MgSc2SiO6 (space group I4/m, #87) was studied in PBEsol, where its lowest optical phonon at the zone centre (negative if imaginary) equals -279.1 cm⁻¹, its mean electronic relative permittivity equals 5.031, its long-wavelength refractive index (mean over directions) equals 2.243 and its birefringence (extraordinary less ordinary index) equals 0.216. Within HISS, W3VC2N2 (space group R-3m, #166) (same cell size and shape as Ti3VC2N2) is found to have a density of states within about 0.2 eV of the Fermi level of 0.477 states/eV per atom. Ni2Si(101) (Pnma) on a Sb2TeSe2(0001) (R3m) substrate was studied in r2SCAN+rVV10 (remark: this method failed a lab check: work of separation), where its work of separation equals 1.01 J/m². NbMoTe4 (space group Pm) was studied in HSE06, where its sizes of the largest moments within atomic spheres (Mo) equals 0.67 μB. Within r2SCAN, Pt4Cu5Ge (space group P-1) is found to have an elastic constant (C45) of 2.4 GPa, an elastic constant (C46) of 13.4 GPa and an elastic constant (C56) of 10.9 GPa. lithium gold selenide (LiAuSe) (space group Fddd, #70) was studied in r2SCAN with spin–orbit coupling, where its r2SCAN gap with the coupling equals 1.77 eV. The Se 3d core level of beta-tin monoselenide (reference: 2H-NbSe2, in space group 194) was studied in r2SCAN, where its binding energy from the valence band top equals 53.55 eV, its binding energy shift equals 0.45 eV, its initial state part of the shift equals 0.35 eV and its screening part of the shift equals 0.10 eV. Within r2SCAN, the (110) surface plane of intermetallic TiTa2Mo (space group F-43m, #216) is found to have an adsorption energy of whole H2O in r2SCAN of -0.88 eV. Within r2SCAN+rVV10, C2/m TaSb2(001) on P21/c HfO2(11-1) is found to have a shortest distance across of 2.09 Å and an interface dipole of -0.06 eV. Within r2SCAN, O-terminated diamond(110) contacted by Mo2B is found to have an interface energy of -1.03 J/m². In experiments on PbCuAsS3 (Pmn21), the band gap is 1.33 eV (295 K). seligmannite (PbCuAsS3) (using the r²SCAN-relaxed structure) was studied in DD-RSH-CAM with spin-orbit coupling, where its computed least direct gap equals 1.50 eV. F_Se in DyPSe3S (space group P-1, #2) (atomic position 2i: 0.07, 0.04, 0.73) was studied in r2SCAN+rVV10 with HSE06 band edges (remark: 4f levels left out), where its transition level above valence band (+1/0) equals 0.81 eV, its transition level below conduction band (+1/0) equals 1.32 eV, its transition level above valence band (0/-1) equals 1.18 eV and its transition level below conduction band (0/-1) equals 0.95 eV.